Calculated properties

(110) Ta$_{2}$Pd$_{3}$ surface [I4/mmm], 7.9 Å film / r²SCAN+SOC / work function Φ 4.4 eV
(011) PaSc$_{2}$Fe surface [Cmcm], no spin / r²SCAN / work function Φ 3.8 eV
Sc6As5Se [C2/m], (010) surface, 11.5 Å film / r²SCAN+rVV10+SOC / work function Φ 4.0 eV
NiCu, (001)-oriented film, about 12 Å thick, with Ag for the outermost Cu / LDA / work function Φ 5.2 eV
(011) MnFe$_{4}$Si$_{3}$ surface [Amm2], terminated by 2 Si, with 2 Fe and Fe beneath / r²SCAN / work function Φ 4.9 eV
(101) Zr$_{2}$Te surface [Pnma], Zr-terminated, with Zr, Zr, 2 Te and Zr beneath / r²SCAN / work function Φ 3.3 eV
Zr6In2N [Fm-3m], (211) surface / r²SCAN / work function Φ 3.7 eV
(100) Ca$_{3}$Ir$_{3}$Zn surface [Cmcm], Ca$_{3}$Ir$_{3}$Zn-terminated, with Ca$_{3}$Ir$_{3}$Zn beneath / r²SCAN / work function Φ 3.5 eV